Computed values

Compound, Space group, System, Theory, Magnetic moment [μB per atom], observed
C38-type manganese aluminum germanide, -, -, SOGGA, 0.60, saturation moment per atom = 0.567 μB (Cu2Sb type)
rhombohedral LaCrAs2, "R-3m, No. 166", -, DFT (r2SCAN), 0.00, -
orthorhombic In3VF6, "Pnnm, No. 58", -, r2SCAN+U, 0.20, -
orthorhombic Nd2Co2Al, "Immm, No. 71", under an applied pressure of 10 GPa, SOGGA, 1.15, -